Crystal	Symmetry	Theory	Result
intermetallic BaSr₂Pd	Cmcm, orthorhombic	r2SCAN+rVV10	E_exf per unit area 48.2 meV/Å^2; E_exf per atom 274 meV per atom; monolayer density of states at the Fermi level 0.55 per eV per atom; work function of the layer 2.62 eV; monolayer total magnetic moment 0.54 μB per formula unit
InTe (indium telluride)	P6̄m2, hexagonal	r2SCAN+rVV10	E_exf per unit area 14.6 meV/Å^2; E_exf per atom 59 meV per atom; monolayer ionization energy 5.70 eV
TaNiTe₂ (tantalum nickel telluride)	Pmna, orthorhombic	r2SCAN+rVV10	E_exf per unit area 24.4 meV/Å^2; E_exf per atom 75 meV per atom; monolayer density of states at the Fermi level 0.57 per eV per atom; work function of the layer 4.41 eV; monolayer thickness between outermost atomic centers 4.65 Å